r²SCAN predicts that Pd₇ZrSb₂ (space group I4/mmm) has a mean Bader charge (Zr) of 1.82 e, a mean Bader charge (Pd) of -0.41 e and a mean Bader charge (Sb) of 0.52 e.